First-principles data

compound  symmetry  functional  remark  E_form [eV per atom]  expt.
BaAg2GaGe  I4mm  MS0  -  -0.4  -
α-C2La  -  HSE06+D3  -  -0.2  formation enthalpy = -17 kcal/mol (298 K)
C32H24N2O2  P-1  r2SCAN+rVV10  -  0.0  -
triclinic Fe7O18Ti5  #1  r2SCAN+U  -  -2.4  -
rhombohedral F8HgK6  #148  r²SCAN  -  -2.7  -
Mg8S3O2SeTe2  Pmm2  LAK  doubtful: it includes the strain energy of another functional's geometry  -1.6  -
CsTlRhCl6  P312  r2SCAN+rVV10  -  -1.2  -
NiSbTe  P3m1  rVV10  -  -0.1  -